First-principles data

Task: estimate the PET-OMat-S (machine-learned potential) result for Cd2WVN4 (P-6m2).
Answer: elastic constant C44 2.99 GPa and polycrystalline Poisson's ratio ν (Hill average) 0.422

Task: estimate the DFT-r2SCAN result for Hf2Rh3Sn2 (R3m, rhombohedral).
Answer: n(Sn 5p) per atom summed over filled states 2.9 and centroid of the occupied Sn 5p PDOS (EF = 0) -3.80 eV

Task: estimate the DFT-r2SCAN result for rhombohedral tricalcium silicate (R3m, rhombohedral) (remark: has imaginary modes).
Answer: softest phonon mode frequency (negative if unstable) -40 1/cm, largest phonon frequency in the Brillouin zone 1039 1/cm and highest zone-centre LO frequency 1038 1/cm

Task: estimate the DD-r2SCANH result for Sc4C3 (I-43d, cubic).
Answer: DD-r2SCANH minimum direct gap minus fundamental gap 0.00 eV

Task: estimate the r2SCAN+rVV10 with HSE06 band edges result for Pnnm FeP2(010) grown on P-3m1 MgO2H2(0001).
Answer: ΔEv (FeP2 relative to MgO2H2) -0.28 eV and ΔEc (FeP2 relative to MgO2H2) -5.20 eV

Q: What does r2SCAN with HSE06 band edges give for an arsenic vacancy in Sr2Zn2As3 (C2/m, monoclinic) (Wyckoff 4i, x = 0.43, y = 0, z = 0.38, growth conditions giving the defect its lowest formation energy)?
A: The defect formation energy ΔHD,q (q = +1, EF = EV) is 0.92 eV, the defect formation energy ΔHD,q (q = 0, EF = EV) is 1.40 eV and the defect formation energy ΔHD,q (q = -1, EF = EV) is 1.93 eV.

Q: What does DFT-HSE06 give for Ca11(CN2)2N6 (P4_2/mnm, tetragonal)?
A: The computed electronic band gap is 1.63 eV.

Q: What does AM05 give for Cs2SiS3 (C2/m, monoclinic) (ε_[010] = -0.75%, uniaxial)?
A: The computed smallest valence-to-conduction band gap at the same k-point is 2.934 eV.

Q: What does DFT-r2SCAN give for YCu6Ga4 (P-6m2, hexagonal)?
A: The ε2 at 0.5 eV excluding the intraband (Drude) term is 105, the ε2 at 0.75 eV excluding the intraband (Drude) term is 59, the ε2 at 1 eV excluding the intraband (Drude) term is 30, the ε2 at 1.25 eV excluding the intraband (Drude) term is 31, the ε2 at 1.5 eV excluding the intraband (Drude) term is 22 and the ε2 at 2 eV excluding the intraband (Drude) term is 17.

Task: estimate the DFT-r2SCAN result for CaBi2O4 (C2/c, monoclinic).
Answer: n(Bi 6s) per atom summed over filled states 1.6, occupied Bi 6s band centre relative to the VBM -8.14 eV, n(Bi 6p) per atom summed over filled states 1.5, occupied Bi 6p band centre relative to the VBM -2.94 eV, n(O 2p) per atom summed over filled states 5.1 and occupied O 2p band centre relative to the VBM -1.88 eV

Q: What does DFT-HSE06 give for MgP6N12H4 (Cmce, orthorhombic)?
A: The computed electronic band gap is 5.64 eV.

Task: estimate the r2SCAN+U result for Na2BaMnF6 (R3, rhombohedral).
Answer: magnetization 0.39 T

Task: estimate the DFT-r2SCAN result for Mg31ZnO32 (Pm-3m).
Answer: Fröhlich α (electrons) 1.76, electron polaron binding energy 158 meV, m*_pol (electron) 0.53 m_0, hole Fröhlich coupling constant 5.66 and mean LO phonon frequency ωLO 88 meV

Q: What does DFT-r2SCAN give for yttrium trialuminide (P6_3/mmc, hexagonal)?
A: The unscreened intraband plasma energy is 4.40 eV, the minimum unscreened plasma energy over polarizations is 4.15 eV, the lowest plasmon energy is 14.90 eV, the solar absorptance αs (opaque) is 37 %, the daylight transmission at 10 nm thickness is 14 % and the width of the hyperbolic region is 0.00 eV.

Task: estimate the DFT-r2SCAN result for NbPd6Al (P4/mmm, tetragonal).
Answer: product of resistivity and electron mean free path along the least favourable axis 39.8 ×10⁻¹⁶ Ω m²

Task: estimate the DFT-r2SCAN result for ZrMnIr2 (P4/mmm, tetragonal).
Answer: Fermi-level density of states 0.29 per eV per atom

Task: estimate the r2SCAN+rVV10 result for Se2S (P21).
Answer: first moment of the normalized selenium partial phonon density of states 131 1/cm and first moment of the normalized sulfur partial phonon density of states 230 1/cm

Q: What does DFT-r2SCAN give for CaHf3Zr2N6 (C2/m)?
A: The daylight transmission at 10 nm thickness is 64 %, the width of the hyperbolic region is 0.20 eV and the interband ε2 averaged over 800–2500 nm is 40.

Q: What does DFT-r2SCAN give for La2SnO2S3 (Pnma, orthorhombic) (absolute temperature 300 K)?
A: The phononic part of the thermal conductivity is 2.0 W/(m K), the phonon thermal conductivity of the isotopically pure crystal is 2.1 W/(m K), the lattice thermal conductivity κL for 100 nm grains is 1.6 W/(m K), the lattice thermal diffusivity (D_lat) is 1.1 mm²/s, the constant-volume volumetric heat capacity ρc_v is 1.78 MJ/(m³ K) and the heat-capacity-weighted anharmonic phonon linewidth as a percentage of frequency is 4.5.

Task: estimate the r2SCAN+rVV10 result for MgGa2Cl8 (C2/c, monoclinic).
Answer: E_hull 0.0 meV per atom, energy of cohesion 3.29 eV/atom and ρ_calc 2.67 g/cc

Task: estimate the r2SCAN+rVV10 result for MgCdSe2 (P3m1, trigonal).
Answer: m* of holes parallel to the (001) plane 1.8 m_0 and hole effective mass along the c axis 1.7 m_0

Task: estimate the r2SCAN+rVV10 result for CaY2Se4 (P2/m, monoclinic).
Answer: V/N 28.0 Å³/atom

Q: What does DFT-HSE06 give for Cu2MnSiS3Se (Cm, monoclinic) (at 5 gigapascals)?
A: The net magnetic moment μ is 0.62 μB/atom.

Task: estimate the r2SCAN+rVV10 result for P-3m1 MgI2(0001)/R-3m NaYS2(0001).
Answer: work of separation (WoS) 0.266 J/m², shortest interfacial contact distance 3.31 Å and interface dipole potential 0.308 eV

Task: estimate the DFT-r2SCAN result for Ca2Co4B4ON (Cmmm, orthorhombic) (uniaxially strained by +2.4% along [100], zero transverse strain).
Answer: lowest optical-branch frequency at the BZ center (negative for an imaginary mode) 167.1 1/cm

Task: estimate the DFT-HSE06 result for MgRh5 (R32, rhombohedral).
Answer: V/N 13.8 Å³/atom

Q: What does DFT-HSE06 give for BaCoS2 (P2_1/m, monoclinic)?
A: The computed Eg^dir is 2.23 eV.

Q: What does DFT-r2SCAN give for Ti8Ni3Pd (P4/mmm, tetragonal)?
A: The mean Bader charge on nickel atoms is -1.43 e and the mean Bader charge on palladium atoms is -1.39 e.

Q: What does DFT-r2SCAN give for Sr2Cu2ZnO2Se2 (I4/mmm)?
A: The E_hull is 20 meV per atom, the energy of cohesion is 4.23 eV/atom and the ρ_calc is 6.12 g/cc.

Task: estimate the DFT-r2SCAN result for PtAu14Sn (Amm2, orthorhombic).
Answer: PDOS(EF) of platinum 5d orbitals per eV per atom of Pt 0.50, PDOS(EF) of gold 5d orbitals per eV per atom of Au 0.11, PDOS(EF) of tin 5s orbitals per eV per atom of Sn 0.10 and PDOS(EF) of tin 5p orbitals per eV per atom of Sn 0.59

Task: estimate the r2SCAN with HSE06 band edges result for an oxygen vacancy in Ca4NiO6 (R-3c, rhombohedral).
Answer: number of singly occupied orbitals in the +2 charge state 0.00 and number of singly occupied orbitals in the +1 charge state 1

Q: What does HSE12s give for Ag2CdGeS3Se (Cm, monoclinic)?
A: The lowest optical-branch frequency at the BZ center (negative for an imaginary mode) is 41.23 1/cm.